Calculated properties

Within DFT-r2SCAN, AuIn$_{2}$Mg$_{2}$ [I4/mmm, tetragonal] is found to have an unscreened Drude plasma energy of 8.53 eV, an unscreened plasma energy (minimum over polarisation directions) of 7.96 eV, a first (lowest) plasmon energy of 10.41 eV, a localised surface plasmon Q factor (−ε$_{1}$/ε$_{2}$) for 633 nm light of 2.6, a percentage of solar radiation absorbed by an opaque slab of 12 % and a luminous transmittance of a 10 nm thick film of 20 %.

AlV$_{6}$W$_{5}$ [Cmmm, orthorhombic] was studied in DFT-r2SCAN, where its V 3d contribution to N(E$_{F}$) in states per eV per V atom equals 1.02, its W 5d contribution to N(E$_{F}$) in states per eV per W atom equals 0.64 and its Al 3p contribution to N(E$_{F}$) in states per eV per Al atom equals 0.29.

Within DFT-r2SCAN, CoIr$_{2}$ [Cmcm, orthorhombic] is found to have a ΔH$_{f}$ of 0.03 eV per atom.

Within r2SCAN+rVV10, K3GaSe3 [C2/m] is found to have an average electron effective mass of 0.31 m0.